Simulation summary

formula	symmetry	method	remark	result
Cu₂Fe₂Co₂SnGe₃	Pmm2, orthorhombic	AM05	another spin order may be lower	net moment 1.30 μB/formula unit
Rb₂HgNpCl₆	R3, rhombohedral	r2SCAN+U	-	magnetic moment 3.0 μB per formula unit
EuF2	Fm-3m	B3LYP	in its own antiferromagnetic order	magnetic moment 0.00 μB/formula unit
Ag₃V₄O₁₂	C2/m, monoclinic	DFT-r2SCAN	the magnetic order is undecided	total magnetic moment per formula unit 0.00 μB
Mg₃WO₆	R3̄, rhombohedral	DFT-r2SCAN	-	total spin moment per formula unit 0.00 μB
Dy₂CdGe₂	P4/mbm, tetragonal	DFT-PBEsol	4f moments left out	net magnetic moment 0.00 μB/formula unit
Li₄CuCl₅	C2/m, monoclinic	DFT-r2SCAN	-	total spin moment 0.00 μB/formula unit
AgNdO₂	I4₁/amd, tetragonal	PBEsol+U	another spin order may be lower	total spin moment 2.99 μB per formula unit
NiSi3P4	C2	DFT-PBE	-	total magnetic moment per formula unit 0.00 μB
KBCl₄	Cc, monoclinic	DFT-PBE	-	total spin moment per formula unit 0.00 μB
K₂LaIrO₆	Fm3̄m, cubic	DFT-r2SCAN	-	total magnetic moment 2.0 μB/formula unit
MnNi₅	P6̄m2, hexagonal	DFT-HSE06	another spin order may be lower	total magnetic moment per formula unit 8.6 μB
Rh₅Be₃Zn₂	P4/mmm, tetragonal	DFT-r2SCAN	-	net moment per formula unit 0.00 μB
CuC₂N₂Se₂	P1̄, triclinic	HISS	another spin order may be lower	magnetic moment 1.00 μB/formula unit
FeO2	I-42d	r2SCAN+U	-	total spin moment per formula unit 0.00 μB
IrCo₂	I4/mcm, tetragonal	DFT-r2SCAN	another spin order may be lower	magnetic moment 4.69 μB/formula unit